Simulation summary

| crystal | space group | method | result |
|---|---|---|---|
| La2Co5B4 | C2/m | r²SCAN | number of 2p electrons per boron atom in filled states 2.7; occupied B 2p band center relative to the Fermi level -4.24 eV |
| ScYS | P3m1 | r²SCAN | number of 4d electrons per yttrium atom in filled states 2.1; occupied Y 4d band center relative to the Fermi level -2.17 eV; number of 3d electrons per scandium atom in filled states 1.8; occupied Sc 3d band center relative to the Fermi level -1.93 eV; number of 3p electrons per sulfur atom in filled states 4.7; occupied S 3p band center relative to the Fermi level -5.24 eV |
| Al3Zn2Au5 | P-1 | r²SCAN | number of 5d electrons per gold atom in filled states 9.7; occupied Au 5d band center relative to the Fermi level -5.37 eV; number of 3d electrons per zinc atom in filled states 10; occupied Zn 3d band center relative to the Fermi level -7.75 eV; number of 3p electrons per aluminum atom in filled states 2.5; occupied Al 3p band center relative to the Fermi level -4.35 eV |
| AgS2O7 | P-1 | r²SCAN | number of 4d electrons per silver atom in filled states 9.4; VBM-referenced center of mass of the occupied Ag 4d partial DOS -2.42 eV; number of 3p electrons per sulfur atom in filled states 1.3; VBM-referenced center of mass of the occupied S 3p partial DOS -6.85 eV; number of 2p electrons per oxygen atom in filled states 4.8; VBM-referenced center of mass of the occupied O 2p partial DOS -3.53 eV |
| Mg17Ga12 | I-43m | r²SCAN | number of 4s electrons per gallium atom in filled states 1.4; occupied Ga 4s band center relative to the Fermi level -6.36 eV; number of 4p electrons per gallium atom in filled states 3.0; occupied Ga 4p band center relative to the Fermi level -3.33 eV |
| Pd9Si2Sb | P4/mmm | r²SCAN | number of 4d electrons per palladium atom in filled states 9.3; occupied Pd 4d band center relative to the Fermi level -3.33 eV; number of 3p electrons per silicon atom in filled states 2.5; occupied Si 3p band center relative to the Fermi level -4.89 eV; number of 5s electrons per antimony atom in filled states 1.6; occupied Sb 5s band center relative to the Fermi level -10.18 eV |
| NbOCl3 | P-42_1m | r2SCAN+rVV10 | number of 4d electrons per niobium atom in filled states 2.8; VBM-referenced center of mass of the occupied Nb 4d partial DOS -2.80 eV; number of 2p electrons per oxygen atom in filled states 4.7; VBM-referenced center of mass of the occupied O 2p partial DOS -2.38 eV; number of 3p electrons per chlorine atom in filled states 5.3; VBM-referenced center of mass of the occupied Cl 3p partial DOS -1.32 eV |
| SnAu3Pd12 | P4/mmm | r²SCAN | number of 5p electrons per tin atom in filled states 2.4; occupied Sn 5p band center relative to the Fermi level -4.28 eV |
| YbOs2P2 | I4/mmm | r²SCAN | number of 5d electrons per ytterbium atom in filled states 2.0; number of 4f electrons per ytterbium atom in filled states 13.7; occupied Yb 4f band center relative to the Fermi level -0.46 eV; number of 5d electrons per osmium atom in filled states 7.1; occupied Os 5d band center relative to the Fermi level -3.48 eV; number of 3p electrons per phosphorus atom in filled states 3.3 |
| Sr2Pd4CuGa3 | P-4m2 | r²SCAN | number of 4p electrons per gallium atom in filled states 2.3; occupied Ga 4p band center relative to the Fermi level -2.73 eV |
| GaZnLiF6 | P4_2nm | r²SCAN | number of 3d electrons per zinc atom in filled states 10; VBM-referenced center of mass of the occupied Zn 3d partial DOS -2.43 eV; number of 4s electrons per gallium atom in filled states 0.4; VBM-referenced center of mass of the occupied Ga 4s partial DOS -5.70 eV; number of 4p electrons per gallium atom in filled states 0.5; VBM-referenced center of mass of the occupied Ga 4p partial DOS -3.66 eV |
| Cr2AgKO7 | Pnma | r²SCAN | number of 2p electrons per oxygen atom in filled states 4.7; VBM-referenced center of mass of the occupied O 2p partial DOS -3.33 eV |
| Sn2OBrF | Cmme | r²SCAN | number of 4p electrons per bromine atom in filled states 5.4; VBM-referenced center of mass of the occupied Br 4p partial DOS -2.23 eV; number of 2p electrons per fluorine atom in filled states 5.6; VBM-referenced center of mass of the occupied F 2p partial DOS -5.07 eV |
| PaDyPo4 | Imm2 | r2SCAN+rVV10 | number of 5d electrons per dysprosium atom in filled states 2.0; occupied Dy 5d band center relative to the Fermi level -2.85 eV; number of 6d electrons per protactinium atom in filled states 2.8; occupied Pa 6d band center relative to the Fermi level -3.40 eV; number of 5f electrons per protactinium atom in filled states 1.8; occupied Pa 5f band center relative to the Fermi level -1.09 eV |
| Li2TeO4 | P4122 | r²SCAN | number of 5s electrons per tellurium atom in filled states 0.7; VBM-referenced center of mass of the occupied Te 5s partial DOS -9.07 eV; number of 5p electrons per tellurium atom in filled states 1.3; VBM-referenced center of mass of the occupied Te 5p partial DOS -4.93 eV; number of 2p electrons per oxygen atom in filled states 5.1; VBM-referenced center of mass of the occupied O 2p partial DOS -1.98 eV |
| Y2Mg3Rh2 | C2/m | r²SCAN | number of 4d electrons per yttrium atom in filled states 2.1; occupied Y 4d band center relative to the Fermi level -2.08 eV; number of 4d electrons per rhodium atom in filled states 8.7; occupied Rh 4d band center relative to the Fermi level -2.34 eV |